Computed values

Crystal	Space group	Method	Reflectance at 450 nm [%]	Reflectance at 550 nm [%]	Reflectance at 633 nm [%]	Reflectance at 650 nm [%]
YMgPd4In2	R-3m	r²SCAN	39	55	62	63